DFT results

Calculations on La2Zn17 (R-3m) with r²SCAN yield a bulk modulus of 88 GPa.

With r2SCAN+rVV10, we obtain for Y$_{8}$GeTe$_{4}$Se$_{3}$ (R$\bar{3}$m, rhombohedral) a bulk modulus of 73 GPa.

With PBEsol+D3, we obtain for I$_{4}$Br$_{3}$F (Imm2, orthorhombic) (remark: doubtful: it relaxed to a cell whose proportions differ from the given one's by over 8%) a bulk modulus of 23 GPa.

With Stillinger-Weber (force field), we obtain for ordered ZnS$_{0.25}$Te$_{0.125}$Se$_{0.625}$ (Pm, monoclinic) a bulk modulus of 78 GPa.

Calculations on Sb$_{2}$Te$_{3}$ (C2/m, monoclinic) with r2SCAN+rVV10 yield a bulk modulus of 25 GPa. Experimentally, Sb2Te3 (R-3m) has a bulk modulus of 44.8 GPa (single crystal).

Calculations on La$_{8}$AuGa$_{2}$ (C2/m, monoclinic) with r²SCAN yield a bulk modulus of 38 GPa.

Calculations on K$_{2}$NaInAs$_{2}$ (Ibam, orthorhombic) with r2SCAN+rVV10 yield a bulk modulus of 25 GPa.

With r²SCAN, we obtain for ZrNbC$_{2}$ (P$\bar{3}$m1, trigonal) a bulk modulus of 269 GPa.

With DFT-LDA, we obtain for Ca$_{2}$Fe$_{2}$O$_{5}$ (Pnma, orthorhombic) a bulk modulus of 141 GPa.

Calculations on La$_{2}$Ni$_{4}$CuSi$_{3}$ (P$\bar{4}$m2, tetragonal) with r²SCAN yield a bulk modulus of 128 GPa.

With r2SCAN+rVV10, we obtain for Y2ZnTe (Cmcm) a bulk modulus of 65 GPa.

Calculations on Ca8AuGa2 (C2/m) with r²SCAN yield a bulk modulus of 28 GPa.

Calculations on Ti$_{9}$Ta$_{3}$Sn$_{3}$C$_{8}$As$_{3}$ (Pm, monoclinic) with GGA-PBEsol yield a bulk modulus of 141 GPa.

Calculations on Ni$_{2}$MnGa (I4/mmm, tetragonal) with r²SCAN yield a bulk modulus of 166 GPa. In experiments on Ni2MnGa (L2_1, Fm-3m), the bulk modulus is 146 GPa.

With r²SCAN, we obtain for spinel CdGa2O4 (Fd-3m) a bulk modulus of 182 GPa.

Calculations on Mo$_{2}$(PO$_{4}$)$_{3}$ (P$\bar{1}$, triclinic) with r2SCAN+U yield a bulk modulus of 58 GPa.

With r2SCAN+U, we obtain for SrV$_{2}$O(PO$_{4}$)$_{2}$ (Pnma, orthorhombic) a bulk modulus of 100 GPa.

Calculations on ordered K$_{2}$NaAs$_{0.5}$P$_{0.5}$ (P$\bar{6}$m2, hexagonal) with SevenNet-l3i5 (machine-learned potential) yield a bulk modulus of 18 GPa.

Calculations on Sc$_{2}$Ga$_{3}$ (Immm, orthorhombic) with PET-MAD-S 1.6 (machine-learned potential) yield a bulk modulus of 84 GPa.

Calculations on Hf2TaPd (P4/mmm) with r²SCAN yield a bulk modulus of 154 GPa.

Calculations on OsSi$_{2}$ (C2/m, monoclinic) with r²SCAN yield a bulk modulus of 219 GPa.

With r²SCAN, we obtain for SrRh$_{4}$Sb$_{12}$ (Im$\bar{3}$, cubic) a bulk modulus of 92 GPa.

With r²SCAN, we obtain for DyNiGa (Pnma) a bulk modulus of 100 GPa.

With r²SCAN, we obtain for GaGe$_{4}$V$_{20}$S$_{40}$ (I$\bar{4}$, tetragonal) a bulk modulus of 66 GPa.